## Cl<sub>4</sub>CsTlZn [P2<sub>1</sub>/m, no. 11]
r2SCAN+rVV10 results
band centre from the valence band top (filled shells, Zn 3d): -5.31 eV
electrons per atom (filled shells, Cl 3p): 5.6
band centre from the valence band top (filled shells, Cl 3p): -1.70 eV

## HgGeI2 [R3m]
r2SCAN+rVV10 results
band centre from the valence band top (filled shells, I 5p): -2.52 eV

## Ac<sub>2</sub>H<sub>2</sub>IP [P-3m1, no. 164]
r²SCAN results
band centre from the valence band top (filled shells, H 1s): -2.23 eV
electrons per atom (filled shells, I 5p): 5.2
band centre from the valence band top (filled shells, I 5p): -3.24 eV

## BaLaSb<sub>2</sub>Se<sub>6</sub> [P2<sub>1</sub>/c, no. 14]
r2SCAN+rVV10 results
band centre from the valence band top (filled shells, Sb 5s): -8.69 eV
electrons per atom (filled shells, Sb 5p): 2.5
electrons per atom (filled shells, Se 4p): 4.6
band centre from the valence band top (filled shells, Se 4p): -2.71 eV

## AsCsHTl [P3m1, no. 156]
r2SCAN+rVV10 results
band centre from the valence band top (filled shells, As 4s): -10.09 eV
electrons per atom (filled shells, As 4p): 3.7
band centre from the valence band top (filled shells, As 4p): -2.06 eV
electrons per atom (filled shells, H 1s): 1.1
band centre from the valence band top (filled shells, H 1s): -6.36 eV

## RbTlCo2Br6 [C2/c]
r2SCAN+U+rVV10 results
band centre from the valence band top (filled shells, Co 3d): -3.97 eV
electrons per atom (filled shells, Br 4p): 5.5
band centre from the valence band top (filled shells, Br 4p): -2.26 eV

## AtClEu [Pnma, no. 62]
r2SCAN+rVV10 results
band centre from the valence band top (filled shells, Cl 3p): -5.13 eV

## As<sub>2</sub>Rb<sub>4</sub>Se<sub>5</sub> [Cm, no. 8]
r2SCAN+rVV10 results
band centre from the valence band top (filled shells, Se 4p): -1.44 eV

## CaCuGdS<sub>2</sub>Se [Cmcm, no. 63]
r²SCAN results
band centre from the valence band top (filled shells, Se 4p): -2.90 eV
electrons per atom (filled shells, S 3p): 5.0
band centre from the valence band top (filled shells, S 3p): -2.86 eV

## GeRb<sub>2</sub>Se<sub>2</sub>Te [C2/m, no. 12]
r2SCAN+rVV10 results
band centre from the valence band top (filled shells, Te 5s): -9.76 eV
electrons per atom (filled shells, Te 5p): 4.7
band centre from the valence band top (filled shells, Te 5p): -0.99 eV
electrons per atom (filled shells, Se 4p): 4.7
band centre from the valence band top (filled shells, Se 4p): -1.87 eV

## Ac<sub>2</sub>AgCsS<sub>4</sub> [Cmcm, no. 63]
r2SCAN+rVV10 results
band centre from the valence band top (filled shells, Ac 5f): -2.46 eV
electrons per atom (filled shells, S 3p): 4.8
band centre from the valence band top (filled shells, S 3p): -1.77 eV

## In<sub>2</sub>Na<sub>2</sub>SSe<sub>3</sub> [C2, no. 5]
r2SCAN+rVV10 results
band centre from the valence band top (filled shells, S 3p): -1.79 eV

## K<sub>3</sub>Np<sub>2</sub>RbSe<sub>6</sub> [C2/m, no. 12]
r2SCAN+rVV10 results
band centre from the valence band top (filled shells, Np 5f): -0.88 eV
electrons per atom (filled shells, Se 4p): 4.7
band centre from the valence band top (filled shells, Se 4p): -1.54 eV

## CuLuSSe<sub>2</sub>Sr [Cmcm, no. 63]
r²SCAN results
band centre from the valence band top (filled shells, Se 4p): -2.71 eV
electrons per atom (filled shells, S 3p): 5.0
band centre from the valence band top (filled shells, S 3p): -3.65 eV

## KAg2NpCl8 [P-1]
r2SCAN+U results
band centre from the valence band top (filled shells, Np 5f): -1.50 eV
electrons per atom (filled shells, Cl 3p): 5.4
band centre from the valence band top (filled shells, Cl 3p): -2.40 eV

## KLiS<sub>4</sub>Sb<sub>2</sub> [Cmcm, no. 63]
r²SCAN results
band centre from the valence band top (filled shells, S 3p): -2.90 eV

## Au<sub>6</sub>Rb<sub>3</sub>Se<sub>5</sub>Tl [P31m, no. 157]
r2SCAN+rVV10 results
band centre from the valence band top (filled shells, Au 5d): -3.07 eV
electrons per atom (filled shells, Se 4p): 4.7
band centre from the valence band top (filled shells, Se 4p): -2.49 eV

## CdS<sub>4</sub>Sb<sub>2</sub> [C2/m, no. 12]
r2SCAN+rVV10 results
band centre from the valence band top (filled shells, S 3p): -2.59 eV

## FrCmTe<sub>4</sub> [P4/nbm, no. 125]
r2SCAN+rVV10 results
band centre from the valence band top (filled shells, Te 5p): -2.76 eV

## Ag<sub>2</sub>GeSe<sub>4</sub>Sr [I222, no. 23]
r2SCAN+rVV10 results
band centre from the valence band top (filled shells, Se 4p): -3.84 eV

## Cl<sub>8</sub>CrH<sub>2</sub>Tl [P-1, no. 2]
r2SCAN+U+rVV10 results
band centre from the valence band top (filled shells, H 1s): -5.19 eV
electrons per atom (filled shells, Cl 3p): 5.3
band centre from the valence band top (filled shells, Cl 3p): -1.60 eV

## BiCl<sub>6</sub>FrMn [P312, no. 149]
r2SCAN+U+rVV10 results
band centre from the valence band top (filled shells, Cl 3p): -1.99 eV

## ILaP [C2/m, no. 12]
r2SCAN+rVV10 results
band centre from the valence band top (filled shells, I 5p): -2.97 eV

## BrCl<sub>8</sub>Pu<sub>2</sub> [P-1, no. 2]
r2SCAN+rVV10 results
band centre from the valence band top (filled shells, Cl 3p): -1.86 eV